monoclinic TiOF (space group P2/m, monoclinic) by r²SCAN+U -> average Ti Bader charge 2.10 e, average O Bader charge -1.34 e, average F Bader charge -0.76 e
inverse spinel NiFe2O4 (space group Imma, orthorhombic) by r²SCANh -> calculated smallest direct band-gap energy E_g,dir 2.38 eV